Computed values

Ca2GeSiN4 (I-4) was studied in DFT-r2SCAN (remark: signs depend on the cell's orientation), where its ionic part of the EO coefficient r63 equals -2.19 pm/V, its ionic part of the EO coefficient r41 equals -0.58 pm/V, its ionic part of the EO coefficient r51 equals 0.23 pm/V and its ionic part of the EO coefficient r13 equals 0.19 pm/V.
O11Se3V2 (P2_1/c, no. 14) was studied in DFT-r2SCAN, where its me* (DOS) equals 12 mₑ, its Nc at 300 K equals 1e+21 cm⁻³, its gap to the next-higher conduction band equals 0.00 eV, its hole effective mass equals 8.1 mₑ, its valence band DOS mass equals 8.1 mₑ and its valence band effective density of states Nv at 300 K equals 5.8e+20 cm⁻³.
Within DFT-r2SCAN, Hf2O6Ti (Pbcn, no. 60) is found to have a mean atomic volume of 11.4 Å^3/atom.
Within r2SCAN with HSE06 band edges, a native F interstitial in CuFSrTe (P4/nmm, no. 129) (under the most favorable growth conditions for the defect) is found to have a defect formation energy of the 0 charge state for EF at the valence band edge of 2.81 eV and a defect formation energy of the -1 charge state for EF at the valence band edge of 2.90 eV.
Within DFT-r2SCAN, La8LuSc5Al2O24 (P-1) is found to have a mean atomic volume of 12.9 Å^3/atom.
Within DFT-HSE06, BSe4Y5 (I4/m, no. 87) is found to have a calculated band gap Eg of 0.00 eV.
YNi2Ge (Pnma) was studied in DFT-r2SCAN, where its interband imaginary permittivity ε″ at 0.5 eV equals 41, its interband imaginary permittivity ε″ at 0.75 eV equals 35, its interband imaginary permittivity ε″ at 1 eV equals 29, its interband imaginary permittivity ε″ at 1.25 eV equals 34, its interband imaginary permittivity ε″ at 1.5 eV equals 32 and its interband imaginary permittivity ε″ at 2 eV equals 22.
Ge5S2SnTe4 (Cm, no. 8) (+2% uniaxial strain parallel to [100]) was studied in DFT-PBEsol, where its mean atomic volume equals 25.2 Å^3/atom.